{"formula": "TiNb2Cu12", "sg": "I4/m", "xc": "PET-OMat-S (machine-learned potential)", "unit cell volume (Z = 2) [Å³]": 391.1}
{"formula": "cubic SrRuO3", "sg": "Pm-3m", "xc": "PET-OMat-S (machine-learned potential)", "remark": "not the ground state", "unit cell volume (Z = 1) [Å³]": 62.55, "volume per atom [Å³]": 12.51}
{"formula": "Mn2FeCr3O8", "sg": "R-3m", "xc": "r2SCAN+U", "unit cell volume (hexagonal axes) [Å³]": 455.7, "number of formula units Z": 3}
{"formula": "K3BAs2", "sg": "C2/c", "xc": "r2SCAN", "unit cell volume [Å³]": 745.4, "number of atoms in the cell": 24}
{"formula": "Nd2O3", "sg": "P-3m1", "xc": "HSE06", "unit cell volume [Å³]": 77.10, "number of atoms in the cell": 5}
{"formula": "Mg7Ga3Sb3S7", "sg": "Pmm2", "xc": "r2SCAN", "unit cell volume [Å³]": 492.4, "number of atoms in the cell": 20, "volume per atom [Å³]": 24.62}
{"formula": "Mn", "sg": "Fm-3m", "xc": "LDA", "unit cell volume (4 atoms) [Å³]": 40.33, "volume per atom [Å³]": 10.08}
{"formula": "BeScAlSe4", "sg": "I-4", "xc": "LDA", "unit cell volume [Å³]": 326.7, "number of formula units Z": 2}
{"formula": "K2Ag4S3", "sg": "C2/m", "xc": "r2SCAN+rVV10", "unit cell volume (36 atoms) [Å³]": 803.5}
{"formula": "CdB2ZrS3O3", "sg": "P1", "xc": "PBEsol", "unit cell volume (Z = 1) [Å³]": 169.9}
{"formula": "Sr4SiGeO8", "sg": "Pc", "xc": "r2SCAN", "unit cell volume [Å³]": 406.7, "number of formula units Z": 2, "volume per atom [Å³]": 14.53}
{"formula": "ScMn6GaSn5", "sg": "P6mm", "xc": "r2SCAN", "unit cell volume [Å³]": 242.6, "number of atoms in the cell": 13, "volume per atom [Å³]": 18.66}
{"formula": "La2AlLuO6", "sg": "Pm", "xc": "SevenNet-0 (machine-learned potential)", "unit cell volume (Z = 1) [Å³]": 152.7, "volume per atom [Å³]": 15.27}
{"formula": "Mg3Zn3TeSe5", "sg": "P31m", "xc": "PET-OMat-S+D3(BJ) (machine-learned potential)", "unit cell volume (12 atoms) [Å³]": 302.5}
{"formula": "K8CaTe6", "sg": "I-42m", "xc": "r2SCAN+rVV10", "unit cell volume (Z = 2) [Å³]": 1093, "volume per atom [Å³]": 36.42}
{"formula": "MgGa2S4", "sg": "R3m", "xc": "r2SCAN", "unit cell volume (hexagonal axes) [Å³]": 813.6, "number of atoms in the cell": 42}